First-principles data

| crystal | symmetry | system | functional | remark | result |
|---|---|---|---|---|---|
| wurtz-stannite Cu2HgSiS4 (110) on orthorhombic AlGaN2 (110) [wurtzite (10-10)], coincidence cell 2 | - | - | r2SCAN+rVV10 with HSE06 band edges | - | valence offset (film less substrate) 1.71 eV; conduction offset (film less substrate) -1.04 eV |
| C10H14CdN4O4 | P-1, triclinic | - | r2SCAN+rVV10 and r2SCAN | - | strongest infrared line 3040 cm-1; strongest infrared line's intensity 4218 km/mol; total infrared intensity 11007 km/mol; highest polar longitudinal frequency 3269 cm-1 |
| CuGa2AsSe2 | I-4m2, tetragonal | antisite arsenic on the selenium sublattice, optimal growth conditions for forming the defect | r2SCAN with HSE06 band edges | further charges may be stable | formation energy with Fermi level in mid gap 0.57 eV |
| (NH4)2Mo4O13 | P-1, triclinic | - | r2SCAN+rVV10 | - | nearest neighbours (N–H) 1.02 Å; nearest neighbours (Mo–O) 1.69 Å; nearest neighbours (H–O) 1.82 Å |
| La2NiScO6 | P21/c, monoclinic | - | r2SCAN+U | - | calculated band gap 0.90 eV |
| manganous fluoride | Pa-3, cubic | - | r2SCAN+U | - | rms displacement along one axis at 298 K (Mn) 0.095 Å; rms displacement along one axis at 298 K (F) 0.114 Å |
| hexagonal barium dichloride | - | - | r2SCAN+rVV10 | - | mean phonon frequency (Ba) 86 cm-1; mean phonon frequency (Cl) 146 cm-1 |
| crystalline HfYN2 on amorphous HfO2 with 2 O/nm² between them | - | - | r2SCAN with HSE06 band edges | a learned potential made the glass; doubtful | hole barrier 4.27 eV |
| Ca2Zn7Ga | Amm2, orthorhombic | - | r2SCAN meta-GGA | - | density 5.43 g/cm³; energy above competing phases 26 meV/atom; cohesive energy 2.02 eV/atom; states at Fermi level 0.38 per eV per atom |
| MnRh2Al3 | P4/mmm, tetragonal | (001) in-plane biaxial strain of +0.75% | DFT (PBEsol) | - | calculated band gap 0.00 eV |
| Ag3Cu3Sn2 | R3m, rhombohedral | at 4.5 GPa | DFT (PBEsol) | - | calculated band gap 0.00 eV |
| CoAuS2 | R-3m, rhombohedral | T/K = 600 | r2SCAN meta-GGA | - | lattice thermal conductivity within one 100 nm grain (a) 11 W/(m K); lattice thermal conductivity within one 100 nm grain (b) 11 W/(m K); lattice thermal conductivity within one 100 nm grain (c) 6.3 W/(m K) |
| FrAgCu2Se2 | C2/m, monoclinic | - | r2SCAN+rVV10 | - | field gradient Vzz (Fr) -4.13 ×10²¹ V/m²; field gradient's asymmetry (Fr) 0.38; field gradient Vzz (Ag) -16.8 ×10²¹ V/m²; field gradient's asymmetry (Ag) 0.04; field gradient Vzz (Cu) -7.40 ×10²¹ V/m²; field gradient's asymmetry (Cu) 0.06 |
| Cu2Au7 | P-31m, trigonal | - | DFT (PBEsol) | - | energy of formation 0.00 eV per atom |
| Fe2Ti3Nb(PO4)6 | P1, triclinic | - | r2SCAN+U | - | field gradient Vzz (Nb) -10.7 ×10²¹ V/m²; field gradient's asymmetry (Nb) 0.10; quadrupole coupling size (Nb) 83.1 MHz; highest NQR line (Nb) 13.8 MHz |
| VCrIr3Mn3 | P-6m2, hexagonal | +2% uniaxial strain parallel to [11-20] | SevenNet-l3i5 (machine-learned potential) | - | energy relative to the unstrained cell 1.557 meV/atom; uniaxial stress, positive in tension 1.747 GPa |
| C28H24N2O2S | C2, monoclinic | - | r2SCAN+rVV10 | - | mean Bader charge (C) 0.12 e; mean Bader charge (H) 0.07 e; mean Bader charge (O) -1.23 e; mean Bader charge (N) -1.31 e; mean Bader charge (S) 0.05 e |
| Pd7Te | Fm-3m, cubic | - | r2SCAN meta-GGA | - | density 11.56 g/cm³; energy above competing phases 40 meV/atom; cohesive energy 3.99 eV/atom; states at Fermi level 1.29 per eV per atom |
| rhombohedral trinickel diselenide (01-12)/orthorhombic germanium monosulfide (001) | - | - | r2SCAN+rVV10 | - | shortest distance across 2.28 Å; interface dipole -0.04 eV |
| KHI2 | I4/mcm, tetragonal | - | AM05 | - | volume 36.5 Å³ per atom |
| MoNiPt2 | Pmmn, orthorhombic | - | r2SCAN meta-GGA | - | resistivity times mean free path along worst axis 26.4 ×10⁻¹⁶ Ω m² |
| Ag2CdSiTeS3 | Cm, monoclinic | - | r2SCAN+rVV10 | - | bulk modulus 55 GPa |
| BaAuBi3 | Pmn21, orthorhombic | - | r2SCAN+rVV10 | - | colour CIELAB (L*) 79; colour CIELAB (a*) 0.00; colour CIELAB (b*) 4; colour CIELAB (C*) 4 |
| La3Cu3Sb4 | I-43d, cubic | substitutional magnesium impurity at the lanthanum site, optimal growth conditions for forming the defect | r2SCAN with HSE06 band edges | - | formation energy with Fermi level at valence band top (charge 0) 1.28 eV; formation energy with Fermi level at valence band top (charge -1) 1.30 eV |